First-principles data

r2SCAN meta-GGA gives K₂SnCl₆ [No. 14] a bandgap (r2SCAN, SOC not included) of 3.29 eV.
r²SCAN+rVV10 gives TlLuMnSe3 [Cmcm] an energy above the hull (EAH) of 31 meV atom⁻¹, a cohesive energy per atom of 4.39 eV/atom, a mass per unit volume of 7.14 g/cc and a ΔEf with SOC of -1.278 eV/atom.
r²SCAN+rVV10 predicts that In4Bi3SbS4 [P1] (remark: doubtful) has a directional harmonic mean hole mass ⟨1/mh*⟩⁻¹ of 0.242 m_0.
vdW-DF2 predicts that the AlNbO₄ (100) surface [No. 109] (9.7 Å film) has a conduction band minimum below the vacuum level of 5.79 eV.
r²SCAN+rVV10 predicts that the (001) surface of IrBi2 [P21/c] (ending in Bi over Bi and Ir) has a surface energy of 1.08 J/m².
HSE06 hybrid DFT gives CoMn₂S₄ [No. 12] a calculated energy gap of 0.00 eV.
r2SCAN meta-GGA gives ZnBeSe2 [Pmn21] a rigidity modulus of 39.6 GPa, a Young's modulus of elasticity of 100 GPa, a Poisson's coefficient ν of 0.27, a mass per unit volume of 4.85 g/cc, a bulk modulus of 71.0 GPa and a universal elastic anisotropy (AU) of 0.19.
r²SCAN+rVV10 predicts that LaInSb [P4/nmm] (no spin) has a calculated energy gap of 0.00 eV.
r2SCAN meta-GGA gives BaAu₂In [No. 166] an EFG tensor eigenvalue Vzz for Ba of -9.02 ×10²¹ V/m², an asymmetry parameter η of the Ba EFG tensor of 0.00, a Ba NQCC (absolute value) of 51.5 MHz, a Ba NQR frequency ν_NQR (highest line) of 25.7 MHz, an EFG tensor eigenvalue Vzz for In of 13.7 ×10²¹ V/m² and an asymmetry parameter η of the In EFG tensor of 0.00.
r²SCAN with spin–orbit coupling predicts that p-type carriers in Sr₅Sn₃ [No. 140] (remark: The undoped crystal's own electrons and holes change the coefficient by 10 μV/K or more up to 10²¹ per cm³ at 300 K, up to 10²¹ at 600 K and up to 10²¹ at 900 K, and the second set's often at heavier doping and lower temperature too. Those values, of which some even have their sign reversed, hang on the overlap, and on giving electrons and holes the same relaxation time. r2SCAN can close a real gap. HSE06 gives these bands no gap) has a S (600 K, doping 1e+18 cm⁻³) of -47 μV K⁻¹, a S (600 K, doping 1e+19 cm⁻³) of -45 μV K⁻¹, a S (600 K, doping 1e+20 cm⁻³) of -32 μV K⁻¹ and a S (600 K, doping 1e+21 cm⁻³) of 45 μV K⁻¹.
r2SCAN meta-GGA gives ErRuGe [No. 62] an Er 5d orbital occupancy per atom of 2.1, a normalized first moment of the occupied Er 5d projected density of states about EF of -2.39 eV, a Ru 4d orbital occupancy per atom of 7.5, a normalized first moment of the occupied Ru 4d projected density of states about EF of -2.06 eV, a Ge 4s orbital occupancy per atom of 1.3 and a normalized first moment of the occupied Ge 4s projected density of states about EF of -9.13 eV.
r2SCAN meta-GGA predicts that ordered Ba₀.₂₅Sr₀.₇₅Pt₂ [No. 160] has a Re(ε) at 633 nm of -7.4 and an absorptive part ε2 of the complex permittivity for 633 nm light of 25.